| Crystal | Space group | Theory | Result |
|---|---|---|---|
| NbHSe2 | R3m | r2SCAN+rVV10 | energy above hull (E_hull) 0.0 meV/atom; atomization energy per atom 4.51 eV per atom; mass density 6.16 g/cm³ |
| NiCu2In5Sn | P3m1 | r²SCAN | average volume per atom 20.4 A^3/atom |